Calculated properties

| formula | symmetry | method | remark | result |
|---|---|---|---|---|
| Pb₂SeTe | R3̄m, rhombohedral | DFT-LDA | - | conventional cell volume (hexagonal axes) 353.6 Å³; number of atoms in the cell 12; volume per atom 29.46 Å³ |
| AlS₂ | P1̄, triclinic | rev-vdW-DF2 | - | cell volume V 132.6 Å³; number of formula units Z 2 |
| Zr₂Ag₂In₃Sn | Fmmm, orthorhombic | HSE | - | unit cell volume (32 atoms) 666.2 Å³ |
| CsKSe | F-43m | r2SCAN+rVV10 | - | unit cell volume 522.7 Å³; number of formula units Z 4; volume per atom 43.56 Å³ |
| TaNbGe | P3m1, trigonal | GGA-PBE | - | cell volume V 55.11 Å³; number of atoms in the cell 3; volume per atom 18.37 Å³ |
| AsTeSe₃ | P2₁/m, monoclinic | r2SCAN+rVV10 | - | volume of the unit cell (Z = 2) 262.6 Å³; volume per atom 26.26 Å³ |
| Ba2PdZnAl6 | R-3m | r²SCAN | - | conventional cell volume (hexagonal axes) 704.7 Å³; number of formula units Z 3 |
| FeSi-type PtAl | - | MACE-MPA-0 (machine-learned potential) | - | unit cell volume 117.3 Å³; number of atoms in the cell 8; volume per atom 14.66 Å³ |
| La6MgSi2 | Immm | r²SCAN | - | unit cell volume (36 atoms) 1156 Å³ |
| TiMoSe₂Te₂ | P6̄m2, hexagonal | PBE+rVV10L | - | unit cell volume 141.4 Å³; number of atoms in the cell 6 |
| Mg2LaPd2 | I4/mmm | GGA-PBEsol | - | volume of the unit cell (Z = 2) 209.5 Å³; volume per atom 20.95 Å³ |
| Au10ZnAg | C2/m | r2SCAN+D3(BJ) | - | unit cell volume 405.7 Å³; number of atoms in the cell 24 |
| Sc₃O₄ | Fd3̄m, cubic | GGA-PBEsol | - | volume of the conventional unit cell 682.6 Å³; number of formula units Z 8; volume per atom 12.19 Å³ |
| Nb₄WC₅ | R3̄m, rhombohedral | MACE-MPA-0 (machine-learned potential) | - | volume of the conventional unit cell (hexagonal axes) 336.3 Å³; number of formula units Z 3 |
| Ta₃NbAl₄ | Pm, monoclinic | GGA-PBEsol | - | unit-cell volume 131.4 Å³; number of atoms in the cell 8 |
| Mn₅Ge₃ | P6₃/mcm, hexagonal | GGA-PBE | - | cell volume (16 atoms) 219.4 Å³ |
| ScMn₃S₄ | Pm3̄m, cubic | PET-OMat-S (machine-learned potential) | not the ground state | unit-cell volume 136.9 Å³; number of formula units Z 1; volume per atom 17.11 Å³ |
| GaTaO₄ | Cmmm, orthorhombic | r²SCAN | - | volume of the unit cell 130.5 Å³; number of formula units Z 2 |
| Y₃Ag₂In₃ | P6̄2m, hexagonal | r²SCAN | - | unit cell volume 196.7 Å³; number of formula units Z 1 |
| Ba₂BiNbO₆ | R3̄, rhombohedral | HSE | - | unit cell volume (hexagonal axes, Z = 3) 469.3 Å³ |
| GeO2 | I41/amd | GGA-PBE | - | volume of the conventional unit cell (Z = 4) 130.4 Å³; volume per atom 10.87 Å³ |
| rhombohedral Sb₂Te₃ | R3̄m, rhombohedral | rVV10 | - | unit cell volume (hexagonal axes) 512.0 Å³; number of atoms in the cell 15; volume per atom 34.14 Å³ |
| Li₂SrCaBi₂ | P3̄m1, trigonal | r²SCAN | - | cell volume 165.3 Å³; number of formula units Z 1 |
| RuCuAl₄ | P4/mmm, tetragonal | PET-OMAD-S (machine-learned potential) | - | volume of the conventional unit cell 97.77 Å³; number of atoms in the cell 6 |
| CuGaS₂ | P4/mmm, tetragonal | SevenNet-0 (machine-learned potential) | - | unit cell volume (4 atoms) 65.23 Å³ |
| HfVO₃ | R3̄, rhombohedral | HSE | - | unit cell volume (hexagonal axes, Z = 6) 354.9 Å³ |
| W₃Mo₄ | C2/m, monoclinic | GGA-PBEsol | - | unit cell volume (14 atoms) 217.2 Å³ |
| Hf₇Co₆ | R3̄m, rhombohedral | GAM | - | conventional cell volume (hexagonal axes, 39 atoms) 627.2 Å³; volume per atom 16.08 Å³ |
| LaPd₂ | Fd3̄m, cubic | GGA-PBE | - | cell volume V (Z = 8) 490.1 Å³ |
| Ba₄MgTe₅ | R3̄m, rhombohedral | GGA-PBEsol | - | unit cell volume (hexagonal axes) 1147 Å³; number of atoms in the cell 30 |
| HfIr₂Cu | I4/mmm, tetragonal | GGA-PBEsol | - | unit cell volume 118.8 Å³; number of formula units Z 2 |
| Y₅AsSb₄ | I4/mmm, tetragonal | r²SCAN | - | cell volume 578.2 Å³; number of formula units Z 2; volume per atom 28.91 Å³ |